Simulation summary

Mg<sub>8</sub>PtCu<sub>2</sub> in C2/m / r2SCAN / unscreened plasma energy of free electrons 6.14 eV / least unscreened plasma energy over polarisations 5.44 eV / lowest plasmon 11.85 eV / plasmonic quality −ε1/ε2 at 633 nm 1.0 / sunlight absorbed by an opaque piece 21 % / daylight through a 10 nm film 24 %
Sr3Pt2Si2 in Immm / r2SCAN / unscreened plasma energy of free electrons 3.33 eV / least unscreened plasma energy over polarisations 1.50 eV / lowest plasmon 8.09 eV / plasmonic quality −ε1/ε2 at 633 nm 0.56 / sunlight absorbed by an opaque piece 44 %
TaMo2B4 in Immm / r2SCAN / unscreened plasma energy of free electrons 6.11 eV / least unscreened plasma energy over polarisations 5.54 eV / plasmonic quality −ε1/ε2 at 633 nm 0.70 / sunlight absorbed by an opaque piece 32 % / daylight through a 10 nm film 22 % / width of hyperbolic range 0.00 eV
Mo3Cr5 in Cmmm / r2SCAN / unscreened plasma energy of free electrons 4.68 eV / least unscreened plasma energy over polarisations 4.56 eV / lowest plasmon 10.73 eV / sunlight absorbed by an opaque piece 41 % / daylight through a 10 nm film 11 % / width of hyperbolic range 0.00 eV
La<sub>2</sub>Rh<sub>3</sub> in Fdd2 / r2SCAN / unscreened plasma energy of free electrons 2.08 eV / least unscreened plasma energy over polarisations 1.61 eV / lowest plasmon 10.15 eV / sunlight absorbed by an opaque piece 41 % / daylight through a 10 nm film 17 % / width of hyperbolic range 0.00 eV
MgPtCuGa in F-43m / r2SCAN / unscreened plasma energy of free electrons 8.06 eV / lowest plasmon 14.98 eV / plasmonic quality −ε1/ε2 at 633 nm 2.2 / sunlight absorbed by an opaque piece 26 % / daylight through a 10 nm film 58 % / mean interband ε2 from 800 to 2500 nm 19
VW in Pm-3m / r2SCAN / unscreened plasma energy of free electrons 7.79 eV / lowest plasmon 12.11 eV / sunlight absorbed by an opaque piece 35 % / daylight through a 10 nm film 18 % / mean interband ε2 from 800 to 2500 nm 24
β-GdH<sub>2</sub> / r2SCAN / unscreened plasma energy of free electrons 3.64 eV / lowest plasmon 15.55 eV / interband onset 0.46 eV / sunlight absorbed by an opaque piece 61 % / daylight through a 10 nm film 66 % / mean interband ε2 from 800 to 2500 nm 11
Sc<sub>6</sub>SbP<sub>2</sub>S<sub>3</sub> in C2/m / r2SCAN / unscreened plasma energy of free electrons 3.65 eV / least unscreened plasma energy over polarisations 2.80 eV / lowest plasmon 18.21 eV / sunlight absorbed by an opaque piece 57 % / daylight through a 10 nm film 49 % / width of hyperbolic range 0.00 eV
Y<sub>3</sub>Mg<sub>3</sub>Rh<sub>2</sub>Ir in P-62m / r2SCAN / unscreened plasma energy of free electrons 3.24 eV / lowest plasmon 11.84 eV / plasmonic quality −ε1/ε2 at 633 nm 0.19 / sunlight absorbed by an opaque piece 39 % / daylight through a 10 nm film 22 % / width of hyperbolic range 0.00 eV
La<sub>2</sub>Mg<sub>4</sub>NiIr in Amm2 / r2SCAN / unscreened plasma energy of free electrons 2.99 eV / least unscreened plasma energy over polarisations 2.10 eV / lowest plasmon 11.89 eV / plasmonic quality −ε1/ε2 at 633 nm 0.05 / sunlight absorbed by an opaque piece 41 % / daylight through a 10 nm film 23 %
YNiPd in Imma / r2SCAN / unscreened plasma energy of free electrons 3.32 eV / lowest plasmon 10.31 eV / plasmonic quality −ε1/ε2 at 633 nm 0.28 / sunlight absorbed by an opaque piece 37 % / daylight through a 10 nm film 21 % / width of hyperbolic range 0.00 eV
Sr<sub>2</sub>Au<sub>3</sub>Al<sub>4</sub>Si in P-4m2 / r2SCAN / unscreened plasma energy of free electrons 4.96 eV / least unscreened plasma energy over polarisations 3.11 eV / lowest plasmon 12.61 eV / plasmonic quality −ε1/ε2 at 633 nm 0.47 / sunlight absorbed by an opaque piece 35 % / daylight through a 10 nm film 31 %
Gd<sub>3</sub>CCl<sub>3</sub> in I4<sub>1</sub>32 / r2SCAN / unscreened plasma energy of free electrons 1.52 eV / lowest plasmon 12.95 eV / sunlight absorbed by an opaque piece 68 % / daylight through a 10 nm film 68 % / mean interband ε2 from 800 to 2500 nm 13
Ca<sub>2</sub>NiAsN in P4/mmm / r2SCAN / unscreened plasma energy of free electrons 4.62 eV / least unscreened plasma energy over polarisations 1.76 eV / lowest plasmon 9.32 eV / sunlight absorbed by an opaque piece 53 % / width of hyperbolic range 1.64 eV
Ca2AgGe in P4/mmm / r2SCAN / unscreened plasma energy of free electrons 5.22 eV / least unscreened plasma energy over polarisations 2.58 eV / lowest plasmon 11.40 eV / plasmonic quality −ε1/ε2 at 633 nm 0.36 / sunlight absorbed by an opaque piece 31 % / daylight through a 10 nm film 36 %